{"formula": "PtPdLiGa", "sg": "P4mm", "xc": "r2SCAN meta-GGA", "unit cell volume (Z = 1) [Å³]": 54.55, "volume per atom [Å³]": 13.64}